Simulation summary

LDA+U, by the generalised Bloch theorem predicts that MnZn<sub>3</sub>O<sub>4</sub> (#156) has a gain of a spin spiral over the lowest collinear order, by the generalised Bloch theorem of 10.8 meV per magnetic atom and a period of the spin spiral, by the generalised Bloch theorem of 5.0 Å.